formula  space group  functional  remark  total spin moment [μB/formula unit]
Ho$_2$Zr$_2$O$_7$ pyrochlore  -  r²SCAN  4f moments left out  0.00
MoCo$_3$  P$\bar{6}$m2, No. 187  GGA-PBEsol  other calculations of this phase find no net moment  3.78
Zn$_5$TeSe$_4$  P3m1, No. 156  r²SCAN+rVV10  -  0.00
CaC2-type barium dioxide  -  r²SCANh  -  0.00
La4FeSb2Se10  Pbcm  HSEsol  in its own antiferromagnetic order  0.00
Ag$_2$NiO$_2$  R$\bar{3}$m, No. 166  r²SCAN+U  -  0.00
Mn$_2$Sn  P$\bar{6}$2m, No. 189  r²SCAN  another spin order may be lower  6.69
Li$_2$Pt$_2$As  C2/c, No. 15  r²SCAN  -  0.00
Hg$_3$BeSe$_4$  I$\bar{4}$2m, No. 121  HSE  -  0.00
hexagonal Rb2ThF6  P-62m, no. 189  r²SCAN+rVV10  -  0.00
KSrTiNbO6  Pmn21  r²SCAN  -  0.00
Mn$_3$Ni$_3$AsP$_2$  P$\bar{6}$, No. 174  GGA-PBE  not the ground state  7.26
Cd$_3$AsI$_3$  P3m1, No. 156  r²SCAN+rVV10  -  0.00
YTeCl  Pmmn, No. 59  vdW-DF-cx  -  0.00
pyrochlore bismuth pyrotitanate  -  HSE  -  0.00
K2AgAsSe4  Fddd  r²SCAN+rVV10  -  0.00